We ran TASK on Sr2La2O5 (space group Cmce) and found that its computed excess of the least direct gap over the band gap in TASK is 0.00 eV.
When Cs3Ag3P2 (space group R-3m) is calculated with TASK, the computed excess of the least direct gap over the band gap in TASK is 0.18 eV.